{"compound": "tetragonal YPdAu", "space_group": "I4mm, No. 107", "method": "r²SCAN", "convex hull distance ΔE_hull [meV atom⁻¹]": 39, "cohesion energy [eV per atom]": 4.77, "density of states at the Fermi level [per eV per atom]": 0.47, "band-structure Sommerfeld coefficient γ_band [mJ/(mol K²)]": 3.30, "crystallographic density Dx [g/cm³]": 10.85, "formation energy with SOC [eV per atom]": -0.888}
{"compound": "trigonal Y2Au6Zn", "space_group": "P-3m1, No. 164", "method": "r²SCAN", "convex hull distance ΔE_hull [meV atom⁻¹]": 67, "cohesion energy [eV per atom]": 4.00, "density of states at the Fermi level [per eV per atom]": 0.36, "band-structure Sommerfeld coefficient γ_band [mJ/(mol K²)]": 7.56, "crystallographic density Dx [g/cm³]": 13.15, "formation energy with SOC [eV per atom]": -0.644}
{"compound": "monoclinic OsOI2Cl", "space_group": "C2/m, No. 12", "method": "r²SCAN+rVV10", "cohesion energy [eV per atom]": 3.59, "density of states at the Fermi level [per eV per atom]": 0.63, "band-structure Sommerfeld coefficient γ_band [mJ/(mol K²)]": 7.45, "crystallographic density Dx [g/cm³]": 6.49, "formation energy with SOC [eV per atom]": -0.478}
{"compound": "tetragonal Zr2MnAu", "space_group": "P4/mmm, No. 123", "method": "r²SCAN", "convex hull distance ΔE_hull [meV atom⁻¹]": 63, "cohesion energy [eV per atom]": 4.83, "density of states at the Fermi level [per eV per atom]": 0.62, "band-structure Sommerfeld coefficient γ_band [mJ/(mol K²)]": 5.84, "crystallographic density Dx [g/cm³]": 9.32, "formation energy with SOC [eV per atom]": -0.337}
{"compound": "Ag3CuRu2", "space_group": "Amm2", "system": "+1.5% biaxial strain in the (001) plane", "method": "PBEsol+DMFT", "γ [mJ/(mol K²)]": 45.762}
{"compound": "rhombohedral CaMg2AgIn4", "space_group": "R-3m, No. 166", "method": "r²SCAN", "convex hull distance ΔE_hull [meV atom⁻¹]": 127, "cohesion energy [eV per atom]": 2.44, "density of states at the Fermi level [per eV per atom]": 0.43, "band-structure Sommerfeld coefficient γ_band [mJ/(mol K²)]": 8.00, "crystallographic density Dx [g/cm³]": 5.71}
{"compound": "orthorhombic Ir3RuO8", "space_group": "Immm, No. 71", "system": "+1% uniaxial strain along [100]", "method": "PBEsol+DMFT", "γ [mJ/(mol K²)]": 18.05}
{"compound": "BiRu2O7", "space_group": "I212121", "method": "r²SCAN+DMFT at 600 K", "magnetic-ion contribution to the states at the poorer edge of the DMFT gap (0 if there is no gap or a wide band sets it) [%]": 0.00, "electronic heat capacity coefficient by DMFT [mJ/(mol K²)]": 29.3}
{"compound": "rhombohedral K8Na3Tl13", "space_group": "R-3m, No. 166", "method": "r²SCAN", "convex hull distance ΔE_hull [meV atom⁻¹]": 0.0, "cohesion energy [eV per atom]": 1.74, "density of states at the Fermi level [per eV per atom]": 0.20, "band-structure Sommerfeld coefficient γ_band [mJ/(mol K²)]": 11.3, "crystallographic density Dx [g/cm³]": 6.04, "formation energy with SOC [eV per atom]": -0.239}
{"compound": "tetragonal Cr2NiPd9", "space_group": "P4/mmm, No. 123", "method": "r²SCAN", "convex hull distance ΔE_hull [meV atom⁻¹]": 21, "cohesion energy [eV per atom]": 4.14, "density of states at the Fermi level [per eV per atom]": 1.45, "band-structure Sommerfeld coefficient γ_band [mJ/(mol K²)]": 41.2, "crystallographic density Dx [g/cm³]": 10.7}
{"compound": "orthorhombic NbMnNiIr", "space_group": "Pmmm, No. 47", "method": "r²SCAN", "convex hull distance ΔE_hull [meV atom⁻¹]": 75, "cohesion energy [eV per atom]": 5.73, "density of states at the Fermi level [per eV per atom]": 0.60, "band-structure Sommerfeld coefficient γ_band [mJ/(mol K²)]": 5.60, "crystallographic density Dx [g/cm³]": 11.98, "formation energy with SOC [eV per atom]": -0.364}
{"compound": "hexagonal Ti2ZnN", "space_group": "P6_3/mmc, No. 194", "method": "r²SCAN, harmonic", "upper-to-lower edge frequency ratio of the lowest phonon band gap (r2SCAN, 1 if no gap)": 1.06, "zero-point energy (r2SCAN) [meV atom⁻¹]": 56.9, "r2SCAN phonon entropy Sph(298 K) [J/(mol K)]": 90.4}
{"compound": "cubic strontium disilicide (SrSi2)", "space_group": "P4_332, No. 212", "method": "r²SCAN", "molar heat capacity at constant volume at 50 K [J/(mol K)]": 18.6, "molar heat capacity at constant volume at 100 K [J/(mol K)]": 40.2, "molar heat capacity at constant volume at 200 K [J/(mol K)]": 60.6, "molar heat capacity at constant volume at 298 K [J/(mol K)]": 67.5, "molar heat capacity at constant volume at 600 K [J/(mol K)]": 72.9, "molar heat capacity at constant volume at 1000 K [J/(mol K)]": 74.1}
{"compound": "MgZr4Co5", "space_group": "P4/mmm", "system": "on the lattice of MgTi4Co5", "method": "PBEsol+DMFT", "γ [mJ/(mol K²)]": 27.30}
{"compound": "CaCrTi(PO4)3", "space_group": "R3c", "method": "r²SCAN+U", "molar heat capacity at constant volume at 50 K [J/(mol K)]": 40, "molar heat capacity at constant volume at 100 K [J/(mol K)]": 113, "molar heat capacity at constant volume at 200 K [J/(mol K)]": 225, "molar heat capacity at constant volume at 298 K [J/(mol K)]": 292, "molar heat capacity at constant volume at 600 K [J/(mol K)]": 387, "molar heat capacity at constant volume at 1000 K [J/(mol K)]": 423}
{"compound": "monoclinic K4Fe2O5", "space_group": "P2_1/c, No. 14", "method": "r²SCAN+U", "S_vib at 50 K [J/(mol K)]": 25, "S_vib at 100 K [J/(mol K)]": 87, "S_vib at 200 K [J/(mol K)]": 204, "S_vib at 298 K [J/(mol K)]": 290, "S_vib at 600 K [J/(mol K)]": 464, "S_vib at 1000 K [J/(mol K)]": 601}